r2SCAN with spin–orbit coupling predicts that electrons in trigonal BaCa2MgSi2O8 (space group P-3) has a Seebeck coefficient (1e+18 cm⁻³ doping, 300 K) of -389 uV/K, a Seebeck coefficient (1e+19 cm⁻³ doping, 300 K) of -200 uV/K and a Seebeck coefficient (1e+20 cm⁻³ doping, 300 K) of -57 uV/K.

r2SCAN with spin–orbit coupling gives electrons in monoclinic Ag2CdSnSe3S (space group Cm) (remark: The undoped crystal's own electrons and holes change the coefficient by 10 μV/K or more up to 10¹⁸ per cm³ at 600 K and up to 10¹⁹ at 900 K, and the second set's often at heavier doping and lower temperature too. Those values hang on the gap, and on giving electrons and holes the same relaxation time. r2SCAN usually makes a gap too narrow. HSE06 gives these bands a gap of 0.81 eV) a Seebeck coefficient (1e+18 cm⁻³ doping, 300 K) of -170 uV/K and a Seebeck coefficient (1e+19 cm⁻³ doping, 300 K) of -60 uV/K.

r2SCAN with spin–orbit coupling predicts that holes in tetragonal tantalum nitride (space group I41md) (remark: The undoped crystal's own electrons and holes change the coefficient by 10 μV/K or more up to 10¹⁸ per cm³ at 600 K and up to 10¹⁹ at 900 K, and the second set's often at heavier doping and lower temperature too. Those values hang on the gap, and on giving electrons and holes the same relaxation time. r2SCAN usually makes a gap too narrow. HSE06 gives these bands a gap of 0.75 eV) has a Seebeck coefficient (1e+18 cm⁻³ doping, 300 K) of 328 uV/K, a Seebeck coefficient (1e+19 cm⁻³ doping, 300 K) of 149 uV/K and a Seebeck coefficient (1e+20 cm⁻³ doping, 300 K) of 47 uV/K.

HSE06 predicts that holes in monoclinic LiHoO2 (space group P21/c) has a Seebeck coefficient (1e+18 cm⁻³ doping, 300 K) of 742 uV/K, a Seebeck coefficient (1e+19 cm⁻³ doping, 300 K) of 545 uV/K, a Seebeck coefficient (1e+20 cm⁻³ doping, 300 K) of 351 uV/K and a Seebeck coefficient (1e+21 cm⁻³ doping, 300 K) of 174 uV/K.

HSE06 with spin–orbit coupling predicts that holes in alpha-silicon nitride has a Seebeck coefficient (1e+18 cm⁻³ doping, 300 K) of 665 uV/K, a Seebeck coefficient (1e+19 cm⁻³ doping, 300 K) of 467 uV/K, a Seebeck coefficient (1e+20 cm⁻³ doping, 300 K) of 267 uV/K and a Seebeck coefficient (1e+21 cm⁻³ doping, 300 K) of 61 uV/K.

r2SCAN with spin–orbit coupling predicts that holes in Zn2InSbO6 (space group R3) has a Seebeck coefficient (1e+18 cm⁻³ doping, 300 K) of 764 uV/K, a Seebeck coefficient (1e+19 cm⁻³ doping, 300 K) of 566 uV/K, a Seebeck coefficient (1e+20 cm⁻³ doping, 300 K) of 369 uV/K and a Seebeck coefficient (1e+21 cm⁻³ doping, 300 K) of 182 uV/K.

HSE06 with spin–orbit coupling gives electrons in monoclinic Mg2Nb2O7 (space group C2/m) a Seebeck coefficient (1e+18 cm⁻³ doping, 300 K) of -599 uV/K, a Seebeck coefficient (1e+19 cm⁻³ doping, 300 K) of -402 uV/K, a Seebeck coefficient (1e+20 cm⁻³ doping, 300 K) of -212 uV/K and a Seebeck coefficient (1e+21 cm⁻³ doping, 300 K) of -69 uV/K.

HSE06 with spin–orbit coupling predicts that holes in CIPS (CuInP2S6) (space group Cc) has a Seebeck coefficient (1e+18 cm⁻³ doping, 300 K) of 690 uV/K, a Seebeck coefficient (1e+19 cm⁻³ doping, 300 K) of 492 uV/K, a Seebeck coefficient (1e+20 cm⁻³ doping, 300 K) of 297 uV/K and a Seebeck coefficient (1e+21 cm⁻³ doping, 300 K) of 121 uV/K.